Within PBEsol, cubic tantalum monoxide (Pm$\bar{3}$m) is found to have a density of 13.33 g/cm³, an energy above competing phases of -11 meV/atom and a states at Fermi level of 0.31 per eV per atom.
cubic HfMo (Fd$\bar{3}$m) was studied in HISS, where its lowest optical phonon at the zone centre (negative if imaginary) equals 112.0 cm⁻¹.
Within r2SCAN and r2SCAN+rVV10, rhombohedral CdZnTe$_2$ (R3m) is found to have a largest Pockels coefficient of 5.97 pm/V, a largest n3r of 130 pm/V and a largest n3r over the permittivity along the field of 12.4 pm/V.
Within r2SCAN with HSE06 band edges, a vanadium-on-silicon substitution in hexagonal silicon pyrophosphate (P6$_3$/m) is found to have a transition level above valence band (-2/-3) of 7.80 eV.
cubic La$_3$Tl (Pm$\bar{3}$m) was studied in HISS, where its computed band gap equals 0.00 eV. In the lab, it shows a band gap of 0 eV (L1_2, AuCu3 type, a metal, no gap).
Within r2SCAN+rVV10 with HSE06 band edges, the Sm$_{\mathrm{W}}$ defect in hexagonal W$_3$Te$_2$Se$_4$ (P$\bar{6}$m2) (2h position, fractional coordinates 1/3, 2/3, 0.33) (remark: further charges may be stable; 4f levels left out) is found to have a transition level above valence band (0/-1) of 0.12 eV and a transition level below conduction band (0/-1) of 0.97 eV.
tetragonal potassium tetrafluoroiodate (I4/mcm) was studied in diffusion Monte Carlo on cohesion (with LDA's fixed nodes), where its cohesive energy by diffusion Monte Carlo equals 2.88 eV per atom.
BiPO4 (P21/m) (at 600 K) was studied in r2SCAN, where its lattice thermal conductivity (a) equals 1.6 W/(m K), its lattice thermal conductivity (b) equals 1.5 W/(m K) and its lattice thermal conductivity (c) equals 2.1 W/(m K).
The V$_{\mathrm{O}}$ defect in orthorhombic C$_8$H$_6$Cl$_2$O$_4$ (Pnma) (Wyckoff position 8d at (0.1, 0.1, 0.12), chemical potentials set by the host's decomposition phases) was studied in r2SCAN+rVV10 with HSE06 band edges (remark: Its formation energy is below zero at every Fermi level, so either the crystal takes up this defect in bulk, or a competing phase that would limit it isn't listed), where its formation energy with Fermi level in mid gap equals -0.79 eV.
Within r2SCAN, Sc$_{\mathrm{Ga}}$–C$_{\mathrm{Ga}}$ in wurtzite gallium nitride (P6$_3$mc) is found to have a binding energy (positive if they attract) (C_Ga(+2) + Sc_Ga(0) → C_Ga–Sc_Ga(+2)) of 0.65 eV and a binding energy (positive if they attract) (C_Ga(+1) + Sc_Ga(0) → C_Ga–Sc_Ga(+1)) of 0.46 eV.
monoclinic CsNa$_2$Sc$_3$Se$_6$ (Cm) was studied in TASK (remark: doubtful), where its electron effective mass equals 0.95 m_e.
Within G0W0@r2SCAN, RbLu(NO3)4 (P-421c) (start: r²SCAN) is found to have a least direct gap by G0W0 from r2SCAN of 8.38 eV and an excess of the least direct gap over the band gap by G0W0 from r2SCAN of 0.00 eV.